{"compound": "Ba2SrPd4Sb3", "space_group": "P-4m2", "method": "r2SCAN+rVV10", "small-sphere absorption in water over the 400–700 nm range [μm²/μm³]": 18, "small-sphere absorption in water over the 700–1350 nm range [μm²/μm³]": 7.6}
{"compound": "trigonal cesium lithium titanium fluoride (CsLiTiF6)", "space_group": "P312", "method": "SevenNet-0 (machine-learned potential)", "softest optical mode frequency at q = 0 (negative if unstable) [cm-1]": 50.45}